{"compound": "Y2Rh6BC", "space_group": "Fm-3m", "method": "r2SCAN", "heat capacity at constant volume (50 K) [J/(mol K)]": 60, "heat capacity at constant volume (100 K) [J/(mol K)]": 141, "heat capacity at constant volume (200 K) [J/(mol K)]": 199, "heat capacity at constant volume (298 K) [J/(mol K)]": 221, "heat capacity at constant volume (600 K) [J/(mol K)]": 241, "heat capacity at constant volume (1000 K) [J/(mol K)]": 246}
{"compound": "Mn4Co4GeSi3", "space_group": "Pm", "method": "r2SCAN", "E_above_hull [meV atom⁻¹]": 19, "crystal binding energy relative to isolated atoms [eV/atom]": 4.54, "density of states at the Fermi level [per eV per atom]": 0.17, "γ_band [mJ/(mol K²)]": 4.9, "ρ [g/cc]": 6.92}
{"compound": "Dy2OS2", "space_group": "P21/c", "method": "r2SCAN", "vibrational contribution to the entropy at 50 K [J/(mol K)]": 13.5, "vibrational contribution to the entropy at 100 K [J/(mol K)]": 44.5, "vibrational contribution to the entropy at 200 K [J/(mol K)]": 101.0, "vibrational contribution to the entropy at 298 K [J/(mol K)]": 142.5, "vibrational contribution to the entropy at 600 K [J/(mol K)]": 224.5, "vibrational contribution to the entropy at 1000 K [J/(mol K)]": 286.5}
{"compound": "Cs2AgAuCl6 (cesium silver gold chloride)", "space_group": "I4/mmm", "method": "r²SCAN+rVV10", "vibrational contribution to the entropy at 50 K [J/(mol K)]": 92, "vibrational contribution to the entropy at 100 K [J/(mol K)]": 202, "vibrational contribution to the entropy at 200 K [J/(mol K)]": 348, "vibrational contribution to the entropy at 298 K [J/(mol K)]": 442, "vibrational contribution to the entropy at 600 K [J/(mol K)]": 612, "vibrational contribution to the entropy at 1000 K [J/(mol K)]": 739}
{"compound": "Zr3TiSb2P2", "space_group": "P3m1", "method": "r2SCAN", "E_above_hull [meV atom⁻¹]": 8, "crystal binding energy relative to isolated atoms [eV/atom]": 5.41, "density of states at the Fermi level [per eV per atom]": 0.28, "γ_band [mJ/(mol K²)]": 5.28, "ρ [g/cc]": 6.36, "ΔHf (incl. SOC) [eV/atom]": -1.213}
{"compound": "Na3Fe2Cl8", "space_group": "C2/m", "method": "r²SCAN+U+rVV10", "E_above_hull [meV atom⁻¹]": 54, "density of states at the Fermi level [per eV per atom]": 0.59, "γ_band [mJ/(mol K²)]": 18.1, "ρ [g/cc]": 2.41}
{"compound": "D022 VPt3", "system": "+1.5% uniaxial strain along [110]", "method": "PBEsol+DMFT", "electronic specific heat coefficient [mJ/(mol K²)]": 16.272}
{"compound": "Sr4Ru2CoNiSi4", "space_group": "I-42m", "method": "PBEsol+DMFT", "electronic specific heat coefficient [mJ/(mol K²)]": 22.26}
{"compound": "Ho-Ni-In compound Ho2Ni2In", "space_group": "Cmmm", "method": "r2SCAN", "E_above_hull [meV atom⁻¹]": 0.0, "density of states at the Fermi level [per eV per atom]": 0.50, "γ_band [mJ/(mol K²)]": 5.90, "ρ [g/cc]": 9.43}
{"compound": "Mo-Co compound MoCo2", "space_group": "Immm", "method": "PBEsol+DMFT", "electronic specific heat coefficient [mJ/(mol K²)]": 18.771}
{"compound": "FrNbTe3 (francium niobium telluride)", "space_group": "P63mc", "method": "r²SCAN+rVV10", "E_above_hull [meV atom⁻¹]": 0.0, "density of states at the Fermi level [per eV per atom]": 0.25, "γ_band [mJ/(mol K²)]": 2.90, "ρ [g/cc]": 6.34, "ΔHf (incl. SOC) [eV/atom]": -0.757}
{"compound": "Ca2TaWO6 (calcium tantalum tungsten oxide)", "space_group": "P21/c", "method": "r²SCAN+U", "vibrational contribution to the entropy at 50 K [J/(mol K)]": 11, "vibrational contribution to the entropy at 100 K [J/(mol K)]": 49, "vibrational contribution to the entropy at 200 K [J/(mol K)]": 135, "vibrational contribution to the entropy at 298 K [J/(mol K)]": 206, "vibrational contribution to the entropy at 600 K [J/(mol K)]": 359, "vibrational contribution to the entropy at 1000 K [J/(mol K)]": 481}
{"compound": "Sr-Ca-In-Al compound SrCaInAl", "space_group": "F-43m", "method": "r2SCAN", "E_above_hull [meV atom⁻¹]": 105, "crystal binding energy relative to isolated atoms [eV/atom]": 2.81, "density of states at the Fermi level [per eV per atom]": 0.50, "γ_band [mJ/(mol K²)]": 4.68, "ρ [g/cc]": 3.79}
{"compound": "Sc2CoCu2", "space_group": "I4/mmm", "method": "r2SCAN", "E_above_hull [meV atom⁻¹]": 0.0, "crystal binding energy relative to isolated atoms [eV/atom]": 4.39, "density of states at the Fermi level [per eV per atom]": 0.38, "γ_band [mJ/(mol K²)]": 4.50, "ρ [g/cc]": 6.05}
{"compound": "HfNiP2", "space_group": "P4/nmm", "method": "r2SCAN", "E_above_hull [meV atom⁻¹]": 48, "crystal binding energy relative to isolated atoms [eV/atom]": 5.39, "density of states at the Fermi level [per eV per atom]": 0.30, "γ_band [mJ/(mol K²)]": 2.80, "ρ [g/cc]": 8.78, "ΔHf (incl. SOC) [eV/atom]": -0.935}
{"compound": "Hf-Bi compound Hf5Bi", "space_group": "Cmmm", "method": "r2SCAN", "E_above_hull [meV atom⁻¹]": 51, "crystal binding energy relative to isolated atoms [eV/atom]": 5.74, "density of states at the Fermi level [per eV per atom]": 1.12, "γ_band [mJ/(mol K²)]": 15.84, "ρ [g/cc]": 13.53, "ΔHf (incl. SOC) [eV/atom]": -0.035}
{"compound": "Ba2TiTaO6 (barium titanium tantalum oxide)", "space_group": "Fm-3m", "method": "PBEsol+DMFT", "electronic specific heat coefficient [mJ/(mol K²)]": 11.66}
{"compound": "PdTi3Se6", "space_group": "R-3", "method": "r2SCAN", "E_above_hull [meV atom⁻¹]": 9, "crystal binding energy relative to isolated atoms [eV/atom]": 4.50, "density of states at the Fermi level [per eV per atom]": 0.32, "γ_band [mJ/(mol K²)]": 7.5, "ρ [g/cc]": 5.80}
{"compound": "NaLa2S3 (sodium lanthanum sulfide)", "space_group": "Immm", "method": "r²SCAN+rVV10", "E_above_hull [meV atom⁻¹]": 22, "crystal binding energy relative to isolated atoms [eV/atom]": 5.37, "density of states at the Fermi level [per eV per atom]": 0.35, "γ_band [mJ/(mol K²)]": 4.98, "ρ [g/cc]": 4.41}
{"compound": "Ca2(CO3)F2", "space_group": "Pbcn", "method": "r²SCAN, harmonic, at constant volume", "constant-volume heat capacity at 298 K (r2SCAN, harmonic approximation) [J/(mol K)]": 144.8}
{"compound": "Ti-V-Au compound TiVAu", "space_group": "P4/nmm", "method": "r2SCAN", "E_above_hull [meV atom⁻¹]": 34, "crystal binding energy relative to isolated atoms [eV/atom]": 4.54, "density of states at the Fermi level [per eV per atom]": 1.01, "γ_band [mJ/(mol K²)]": 7.17, "ρ [g/cc]": 10.13, "ΔHf (incl. SOC) [eV/atom]": -0.303}
{"compound": "Y-Ni-Pb compound Y5NiPb3", "space_group": "P63/mcm", "method": "r2SCAN", "E_above_hull [meV atom⁻¹]": 20, "crystal binding energy relative to isolated atoms [eV/atom]": 4.42, "density of states at the Fermi level [per eV per atom]": 0.74, "γ_band [mJ/(mol K²)]": 15.75, "ρ [g/cc]": 7.68, "ΔHf (incl. SOC) [eV/atom]": -0.686}
{"compound": "HfTiVTe6 (hafnium titanium vanadium telluride)", "space_group": "P3m1", "method": "PBEsol+DMFT", "electronic specific heat coefficient [mJ/(mol K²)]": 26.829}
{"compound": "1T-MoSe2", "method": "PBEsol+DMFT", "electronic specific heat coefficient [mJ/(mol K²)]": 2.223}